compound; space group; case; theory; remark; result
K2ZrF6; P-62m; -; DFT-PBEsol; -; enthalpy of formation -3.39 eV/atom
InAs₁₋ₓSbₓ (x = 0.3125)–In₀.₃₇₅Ga₀.₆₂₅As₀.₀₆₂₅Sb₀.₉₃₇₅ heterointerface on a (001) InAs₀.₆₈₇₅Sb₀.₃₁₂₅ substrate; -; -; HSE06 with spin–orbit coupling; -; "conduction band offset (In₀.₃₇₅Ga₀.₆₂₅As₀.₀₆₂₅Sb₀.₉₃₇₅ relative to InAs₀.₆₈₇₅Sb₀.₃₁₂₅) 0.545 eV; valence band offset (InAs₀.₆₈₇₅Sb₀.₃₁₂₅ relative to In₀.₃₇₅Ga₀.₆₂₅As₀.₀₆₂₅Sb₀.₉₃₇₅) -0.310 eV"
ZnMnO(PO4); C2/c; -; DFT-HSE06; -; computed band gap 2.77 eV
KLi₂SbSeS₃; Cm; -; DFT-PBEsol; -; average volume per atom 24.1 A^3/atom
YPt₂Sn₂; P4/nmm; -; DFT-r2SCAN; -; enthalpy of formation -0.83 eV/atom
La3Cu2In9; Immm; -; DFT-r2SCAN; -; "5d-projected local density of states at the Fermi level per eV per lanthanum atom 0.90; 4f-projected local density of states at the Fermi level per eV per lanthanum atom 0.085; 3d-projected local density of states at the Fermi level per eV per copper atom 0.10; 5s-projected local density of states at the Fermi level per eV per indium atom 0.057; 5p-projected local density of states at the Fermi level per eV per indium atom 0.21"
In₂GaAl₂Sb₅; I-4m2; -; AM05; -; computed lowest direct bandgap 0.244 eV
LaMg₂Cu₂Ge₂; R-3m; -; DFT-r2SCAN; -; "zz component of the Ge electric-field-gradient tensor in its principal axis system 2.44 ×10²¹ V/m²; quadrupole asymmetry parameter for germanium 0.00; magnitude of the Ge quadrupole coupling constant 11.6 MHz; frequency of the uppermost Ge NQR line 1.93 MHz"
C12H15O2S4Sb; P-1; -; r2SCAN+rVV10; -; "E_hull 185 meV per atom; atomization energy per atom 4.49 eV/atom; density 1.85 g/cm^3; E_form (SOC) -0.130 eV/atom"
Ca₂MgIr₄P₃; P-4m2; -; DFT-r2SCAN; -; "plasma frequency 3.29 eV; root-mean-square Fermi velocity 4.59 ×10⁵ m/s; resistivity–mean free path product (ρλ) 22.9 ×10⁻¹⁶ Ω m²; ħω_p,min 3.22 eV; largest principal plasma frequency 3.44 eV; best-axis ρλ 21.4 ×10⁻¹⁶ Ω m²"
Mg₅CdO₆; C2/m; temperature: 300 K; DFT-r2SCAN; -; "frequency below which phonons contribute 50% of κ_L 82 cm-1; frequency below which phonons contribute 90% of κ_L 304 cm-1"
CsCl-type ZrZn; -; -; DFT-PBEsol; -; enthalpy of formation -0.30 eV/atom
Co9ZnGa2; P4/mmm; at 12 GPa; PBEsol+SOC; -; computed band gap 0.00 eV
TiN(001) in contact with Al₂O₃(100) (β-gallia structure); -; -; r2SCAN+rVV10; this method failed a lab check: a work of adhesion's change between two substrates; "interfacial work of separation 0.500 J m-2; work of adhesion W_ad (at most 2γ_metal) 0.504 J m-2; contact angle 136 degrees"
Ag5CuF6; P-1; -; DFT-r2SCAN; -; "4d-projected local density of states at the Fermi level per eV per silver atom 0.054; 3d-projected local density of states at the Fermi level per eV per copper atom 0.29; 2p-projected local density of states at the Fermi level per eV per fluorine atom 0.082"
CuHgTeI; Pna21; interstitial H; the study of a defect (r2SCAN+rVV10, against HSE06's band edges); -; ΔH_f of the defect at E_F = E_VBM + E_g/2 in its most favorable growth limit 1.64 eV
Cs₃ReO₄; I-42m; -; DFT-PBEsol; -; Debye characteristic temperature from elastic data 161.0 K
ZrI₃; Pmmn; -; MS2; -; computed direct band gap 0.43 eV
La2ZrTiIr2; Ibam; -; DFT-r2SCAN; -; incompressibility 96 GPa
Hf5NiSn3; P63/mcm; (10-10) surface, no spin; DFT-r2SCAN; -; workfunction 4.34 eV
SrCr₃O(PO₄)₃; P2₁/m; -; r2SCAN+U; -; "zz component of the Sr electric-field-gradient tensor in its principal axis system 4.82 ×10²¹ V/m²; quadrupole asymmetry parameter for strontium 0.93; magnitude of the Sr quadrupole coupling constant 35.6 MHz; frequency of the uppermost Sr NQR line 5.49 MHz"
BaS₃; P-42₁m; -; r2SCAN+rVV10; without LO-TO splitting; maximum zone-center phonon frequency (no LO-TO splitting) 468 cm-1
La₂InSn₈; P4/mmm; -; DFT-r2SCAN; -; "La 5d orbital occupancy per atom 2.4; E_F-referenced center of mass of the occupied La 5d partial DOS -2.64 eV; La 4f orbital occupancy per atom 0.2; E_F-referenced center of mass of the occupied La 4f partial DOS -1.30 eV; In 5s orbital occupancy per atom 1.4; E_F-referenced center of mass of the occupied In 5s partial DOS -4.44 eV"
ThFe₄Co; P-6m2; (11-21) surface plane; DFT-r2SCAN; -; E_surf 1.99 J m-2